Calculated properties

Formula & Space group & Theory & Result \\
\hline
AuTlAl4 & P4/mmm & DFT-PBE & total magnetic moment 0.00 μB/formula unit \\
orthorhombic Ge$_{3}$Se$_{7}$ & C222$_{1}$ & r²SCAN+rVV10 & magnetic moment 0.00 μB per formula unit \\